[DFT-r2SCAN] YPdSb₂ (yttrium palladium antimonide) in P4/nmm, #129: optical dielectric constant (real part, 633 nm) = -5.0, imaginary dielectric function ε2(633 nm) = 9.6
[DFT-r2SCAN] Sc₂ZrNbO (scandium zirconium niobium oxide) in P4/mmm, #123: optical dielectric constant (real part, 633 nm) = -4.2, imaginary dielectric function ε2(633 nm) = 22
[DFT-r2SCAN] Mg-Pd-In compound Mg₂PdIn in P6₃/mmc, #194: optical dielectric constant (real part, 633 nm) = -7.1, imaginary dielectric function ε2(633 nm) = 20
[DFT-r2SCAN] La6Ir2PtAu3 in C2/m: optical dielectric constant (real part, 633 nm) = -16, imaginary dielectric function ε2(633 nm) = 15